DFT results

V2Ir9Zn (P4/mmm); r²SCAN; total magnetic moment per atom: 0.00 μ_B/atom
hexagonal diuranium trinitride; r²SCAN; N(EF) with SOC: 0.33 per eV per atom